Calculated properties

crystal  symmetry  case  functional  remark  WF [eV]
MgPd2Cu  Fm-3m  (110) surface, 6.4 Å film  DFT (LDA)  -  4.55
SnGeBi4Se8  -  sheet, +4% biaxial strain in its plane  BLYP+D3(BJ)  doubtful  5.57
Nb2S3  P21/m  (10-2) surface, ending in S over Nb (out of NbS) and S  DFT-r2SCAN  -  5.16
Ni6In2C  Fm-3m  (111) surface, 8.6 Å film  HISS  -  4.94